DFT results

## LuHgPb (Cmmm)
DFT-r2SCAN results
total spin moment: 0.00 μB per formula unit

## CuFeO<sub>3</sub> (C2/m)
r2SCAN+U results
total spin moment: 0.00 μB per formula unit

## PtBe<sub>2</sub> (Fd-3m)
DFT-PBE results
total spin moment: 0.00 μB per formula unit

## Zr3N4 (C2/m)
DFT-r2SCAN results
total spin moment: 0.00 μB per formula unit

## calcium yttrium aluminate (I4mm)
r2SCAN+rVV10 results
total spin moment: 0.00 μB per formula unit

## TaVFe6 (P4/mmm)
DFT-r2SCAN results
total spin moment: 11.24 μB per formula unit

## Sc<sub>3</sub>Ru<sub>2</sub> (P4/mmm)
DFT-r2SCAN results
total spin moment: 0.63 μB per formula unit

## InTaF<sub>3</sub> (P-3)
DFT-r2SCAN results
remark: the magnetic order is undecided
total spin moment: 0.2 μB per formula unit